Computed values

formula, space group, functional, remark, result
BaPbPI, "Pmm2, orthorhombic", PBE+D3(BJ), -, cell volume V (4 atoms) 186.0 Å³
In2B6N5P3, "P3m1, trigonal", PBEsol, -, volume of the conventional unit cell (Z = 1) 165.1 Å³
KF3, "R-3m, rhombohedral", r²SCAN, -, cell volume (hexagonal axes) 172.6 Å³; number of atoms in the cell 12
NbCo3Si5, "I-4m2, tetragonal", r²SCAN, -, unit-cell volume (18 atoms) 241.1 Å³
CsScF4, "I-4m2, tetragonal", PBEsol, doubtful, volume of the unit cell 243.3 Å³; number of formula units Z 2
CaLa2InS, "P4/mmm, tetragonal", r²SCAN, -, unit cell volume (5 atoms) 162.2 Å³
NiPd5In2, "P4/nmm, tetragonal", r²SCAN, -, volume of the unit cell 246.9 Å³; number of atoms in the cell 16
Cs2AuInI6, "P4/mmm, tetragonal", PBE, -, unit cell volume (10 atoms) 433.0 Å³
W2Cr3Mo, Amm2, r²SCAN, -, cell volume V 164.3 Å³; number of formula units Z 2
NiSn4, Ccce, PBE, -, unit-cell volume 473.0 Å³; number of formula units Z 4; volume per atom 23.65 Å³
Ga4BAs4Sb, "R3m, rhombohedral", PBEsol, -, "volume of the unit cell (hexagonal axes, Z = 3) 657.9 Å³; volume per atom 21.93 Å³"
PbGe3Sn8S8Te2Se2, Cm, PBEsol, -, cell volume 1181 Å³; number of atoms in the cell 48